Simulation summary

CuY2TlTe4 in Cmcm, No. 63 was studied in r2SCAN+rVV10, where its cell volume V equals 976.0 Å³ and its number of formula units Z equals 4.
TaHf3N3 in R3m, No. 160 was studied in HSEsol, where its cell volume V (hexagonal axes, 21 atoms) equals 265.4 Å³.
PdMoGe in P-62m, No. 189 was studied in PBE, where its cell volume V equals 139.1 Å³, its number of formula units Z equals 3 and its volume per atom equals 15.46 Å³.
Within PBE+D3(BJ), Td-tungsten(IV) telluride is found to have a cell volume V (Z = 4) of 296.7 Å³.
Within r2SCAN, BiTl2LiF6 in Fm-3m, No. 225 is found to have a cell volume V (40 atoms) of 646.8 Å³.
Within rVV10, C28H32CdO9 in C2 (remark: doubtful: the cell isn't fully relaxed) is found to have a cell volume V of 1281 Å³ and a number of formula units Z of 2.
Within r2SCAN+D4, Mn7SiO12 in I41/acd is found to have a cell volume V of 1658 Å³, a number of formula units Z of 8 and a volume per atom of 10.36 Å³.
Within r2SCAN, In5PAs4 in R3m, No. 160 is found to have a cell volume V (hexagonal axes) of 838.1 Å³ and a number of formula units Z of 3.
Within r2SCAN, Bi2Ce3S in Immm, No. 71 is found to have a cell volume V (12 atoms) of 385.1 Å³.
Within r2SCAN+rVV10, Bi2Y3Te in P-3m1, No. 164 is found to have a cell volume V (Z = 1) of 182.6 Å³.
Within HSE06, NaYO2 in C2/c is found to have a cell volume V of 434.9 Å³ and a number of atoms in the cell of 32.
Within PBE+D3(BJ), CdI2-type vanadium(IV) telluride is found to have a cell volume V of 69.89 Å³, a number of formula units Z of 1 and a volume per atom of 23.30 Å³.